Calculated properties

BaMnP$_2$ (P2$_1$/m)
functional: r2SCAN
volume of the conventional unit cell (Z = 2): 186.9 Å³

niobium tin carbide MAX phase
functional: PBE
conventional cell volume (Z = 2): 127.7 Å³
volume per atom: 15.96 Å³

AgAu$_5$Sn$_6$ (C2/m)
functional: r2SCAN
unit-cell volume: 542.4 Å³
number of atoms in the cell: 24

Ho2CN2O2 (P-3m1)
functional: r2SCAN
cell volume: 96.66 Å³
number of formula units Z: 1
volume per atom: 13.81 Å³